Computed values

* Na3YPu2S6 (C2/m): r²SCAN shifted to the HSE06 gap static index of refraction (electronic only) 2.20, high-frequency relative permittivity 4.85, optical constant n at 589 nm 2.32, zero-frequency electronic birefringence Δn(0) 0.217, optical birefringence at 589 nm 0.308, direct absorption onset at α = 1 μm⁻¹ 2.66 eV
* C23H40N2O5 (P1, No. 1): r²SCAN+rVV10 shifted to the HSE06 gap static index of refraction (electronic only) 1.59, high-frequency relative permittivity 2.52, optical constant n at 589 nm 1.61, zero-frequency electronic birefringence Δn(0) 0.089, optical birefringence at 589 nm 0.100, Abbe number (νd) 43
* C16H18Cu4I4N6 (P-1): r²SCAN+rVV10 shifted to the HSE06 gap static index of refraction (electronic only) 2.04, high-frequency relative permittivity 4.16, optical constant n at 589 nm 2.14, zero-frequency electronic birefringence Δn(0) 0.297, optical birefringence at 589 nm 0.652, direct absorption onset at α = 1 μm⁻¹ 1.88 eV
* RuBaO4Br (C2/m, No. 12): r²SCAN shifted to the HSE06 gap static index of refraction (electronic only) 2.12, high-frequency relative permittivity 4.50, optical constant n at 589 nm 1.83, zero-frequency electronic birefringence Δn(0) 0.110, optical birefringence at 589 nm 0.371, direct absorption onset at α = 1 μm⁻¹ 0.99 eV
* ZrMg2S4 (Cmcm, No. 63): r²SCAN shifted to the HSE06 gap static index of refraction (electronic only) 2.73, high-frequency relative permittivity 7.47, optical constant n at 589 nm 2.94, zero-frequency electronic birefringence Δn(0) 0.204, optical birefringence at 589 nm 0.238, direct absorption onset at α = 1 μm⁻¹ 1.38 eV
* SnKCsSeS2 (C2/m, No. 12): r²SCAN+rVV10 shifted to the HSE06 gap static index of refraction (electronic only) 2.04, high-frequency relative permittivity 4.15, optical constant n at 589 nm 2.13, zero-frequency electronic birefringence Δn(0) 0.160, optical birefringence at 589 nm 0.192, Abbe number (νd) 14
* Cs2SeBr4Cl2 (I4/mmm, No. 139): r²SCAN+rVV10 shifted to the HSE06 gap static index of refraction (electronic only) 2.22, high-frequency relative permittivity 4.92, optical constant n at 589 nm 2.44, zero-frequency electronic birefringence Δn(0) 0.198, optical birefringence at 589 nm 0.334, direct absorption onset at α = 1 μm⁻¹ 2.92 eV
* K2CoO6H6 (R-3, No. 148): r²SCAN+U shifted to the HSE06 gap static index of refraction (electronic only) 1.81, high-frequency relative permittivity 3.29, optical constant n at 589 nm 1.88, zero-frequency electronic birefringence Δn(0) 0.035, optical birefringence at 589 nm 0.045, Abbe number (νd) 16